Compound, Symmetry, System, Functional, Surface energy per unit area [J m⁻²]
Cd4ZnS3Se2, Cm, "(010) surface, 8.2 Å film", r²SCAN, 0.39
Zn2Fe(PO4)2·4H2O, P21/c, "(102) surface, ending in O over H", r2SCAN+U, 0.46
(110) G-phase Nb₆Co₁₆Ge₇ surface, -, -, r²SCAN, 2.12
(010) ScZr₂Bi surface, Cmcm, -, r²SCAN, 0.74
Ba3CaMg, Cmcm, "(001) surface, 9.3 Å film", PET-MAD-S 1.6 (machine-learned potential), 0.35
(110) EuCrO₄ surface, I4₁/amd, 5.2 Å thick, MACE-MPA-0 (machine-learned potential), 0.61
Y4BS3, Cmmm, (201) surface, r²SCAN, 0.82
(100) rock salt MnN surface, -, -, r²SCAN, 0.98
(001) ordered PbS₀.₅Te₀.₅ surface, C2/m, 7.2 Å thick, PET-MAD-S 1.6 (machine-learned potential), 0.39
(0001) PbGeO₃ surface, R3̄, -, r2SCAN+rVV10, 0.14
LuFe4B, P6/mmm, (10-11) surface, r²SCAN, 2.37
(331) Li₂PtIn surface, F4̄3m, -, GGA-PBEsol, 0.99
(211) ordered W₀.₇₅Mo₀.₂₅ surface, Pm3̄n, -, r2SCAN+rVV10, 3.98
La4As3, I4/mmm, (001) surface, r2SCAN+rVV10, 0.82
(101̄2) BiRhGeO₆ surface, P3̄1c, terminated by 2 O over 2 O and RhGe, r²SCAN, 0.69
ScZrZn2, Fm-3m, "(110) surface, 4.7 Å film", GGA-PBEsol, 1.51